Simulation summary

formula; space group; theory; unit cell volume [Å³]; number of atoms in the cell
hexagonal ScCo₂BeB₂; P6/mmm, no. 191; DFT-r2SCAN; 175.0; 18